DFT results

- Fe7Ni (P-6m2, hexagonal): PBEsol unit cell volume 79.60 Å³, number of atoms in the cell 8
- La4Y4BiSb3 (I4mm, tetragonal): r2SCAN cell volume 762.4 Å³, number of formula units Z 2
- CoPd2PtNi4 (P4/mmm, tetragonal): SevenNet-l3i5 (machine-learned potential) volume of the unit cell 102.1 Å³, number of formula units Z 1
- LaNiPdSb2 (P4/nmm): r2SCAN unit cell volume (Z = 2) 214.2 Å³, volume per atom 21.42 Å³
- SrCa2AgN (P4/mmm, tetragonal): PET-OMAD-S (machine-learned potential) conventional cell volume 120.4 Å³, number of formula units Z 1
- NaTl-type LiAl: r2SCAN unit cell volume (16 atoms) 255.1 Å³, volume per atom 15.95 Å³
- La2SnSbTe2 (P-4m2, tetragonal): r²SCAN+rVV10 conventional cell volume 186.7 Å³, number of formula units Z 1
- ZrO2 (P42/nmc, tetragonal): r2SCAN unit cell volume 67.85 Å³, number of atoms in the cell 6
- Mg3Zr3N (Fd-3m, cubic): r2SCAN unit cell volume 2090 Å³, number of formula units Z 16, volume per atom 18.66 Å³
- SiGe (Cm, monoclinic): PBE cell volume 438.8 Å³, number of atoms in the cell 20
- FeGa2Si (P63/mmc, hexagonal): r²SCAN-L unit cell volume (8 atoms) 108.7 Å³, volume per atom 13.59 Å³
- Hf3Ni2Pd2As4 (Pm, monoclinic): r2SCAN unit cell volume (Z = 1) 186.9 Å³